DFT results

ScPd3Ga [No. 63] by r²SCAN => volume-normalised absorption cross-section of a small spherical particle in water over 400–700 nm 20 μm²/μm³, volume-normalised absorption cross-section of a small spherical particle in water over 700–1350 nm 6.6 μm²/μm³
Pd5AuGa6 [No. 65] by r²SCAN => volume-normalised absorption cross-section of a small spherical particle in water over 400–700 nm 23 μm²/μm³, volume-normalised absorption cross-section of a small spherical particle in water over 700–1350 nm 4.1 μm²/μm³
BaPdAg2Ga4 [No. 166] by r²SCAN => volume-normalised absorption cross-section of a small spherical particle in water over 400–700 nm 18 μm²/μm³, volume-normalised absorption cross-section of a small spherical particle in water over 700–1350 nm 4.7 μm²/μm³
Au2SnAs [No. 166] by r²SCAN => volume-normalised absorption cross-section of a small spherical particle in water over 400–700 nm 8.1 μm²/μm³, volume-normalised absorption cross-section of a small spherical particle in water over 700–1350 nm 1.8 μm²/μm³